SbAs3O2S4 in No. 8; HSE06+D3(BJ) (remark: doubtful: it includes the strain energy of another functional's geometry); energy of mixing from As2OS2 and Sb2OS2 in the Cmc21 structure 34.86 meV/atom